DFT results

At the r²SCAN level, K2Cd2O3 (P21/c) shows a largest phonon frequency in the Brillouin zone of 587 cm⁻¹, a highest Γ-point LO phonon wavenumber of 587 cm⁻¹, an average phonon frequency of 211 cm⁻¹, a Debye temp. (from avg. phonon frequency) of 405 K, a largest gap in the vibrational density of states (VDOS) of 31 cm⁻¹ and a ZPVE of 39.3 meV/atom.
According to r²SCAN, orthorhombic Cu$_4$Er$_3$Si$_4$ (Immm) has an erbium 5d density of states at the Fermi energy per eV per erbium atom of 0.33, a copper 3d density of states at the Fermi energy per eV per copper atom of 0.084 and a silicon 3p density of states at the Fermi energy per eV per silicon atom of 0.16.
According to r²SCAN, cubic CoCuGaTa (F$\bar{4}$3m) has a mean Bader basin volume V$_{Bader}$ of Ta of 13.9 Å^3, a mean Bader basin volume V$_{Bader}$ of Co of 13.6 Å^3, a mean Bader basin volume V$_{Bader}$ of Cu of 12.2 Å^3 and a mean Bader basin volume V$_{Bader}$ of Ga of 13.2 Å^3.
At the HSE06 level, a fluorine vacancy (V$_{F}$) in monoclinic LiAuF$_4$ (lithium tetrafluoroaurate) (C2/c) (8f lattice site located at 0.13, 0.34, 0.18) shows a (+1/0) CTL above the VBM of 1.83 eV, a (+1/0) CTL below the CBM of 2.51 eV and a (0/-1) CTL above the VBM of 4.20 eV.